Calculated properties

Within r²SCAN+U, InGaCr2O6 [R3] is found to have a computed band gap of the nonpolar reference structure of 1.88 eV.
RbTiI3 [P1] was studied in r²SCAN+U+rVV10, where its computed band gap of the nonpolar reference structure equals 2.11 eV.